Computed values

Within r2SCAN+rVV10, amorphous Zr50Ta19Ti17Al14 oxide (remark: a learned potential made the glass) is found to have a vibrational entropy at 300 K of 2.18 k_B per atom and a zero-point energy of 73.0 meV/atom.
Within r2SCAN+rVV10, amorphous Zn0.74Sn0.26O1.26 (remark: a learned potential made the glass) is found to have a vibrational entropy at 300 K of 2.69 k_B per atom and a zero-point energy of 60.7 meV/atom.